First-principles data

Within PBEsol, rhombohedral TlSbTe2 (thallium antimony ditelluride) in R-3m, No. 166 is found to have a lowest q = 0 optical phonon frequency ν_opt (minus sign if imaginary) of 51.71 cm-1, a coefficient of linear expansion at 300 K averaged over the three principal axes of 20.01 10⁻⁶/K, a Grüneisen parameter at 300 K of 1.725, a constant-pressure heat capacity at 300 K of 101.56 J/(mol K) and an absolute entropy at 298.15 K of 210.88 J/(mol K).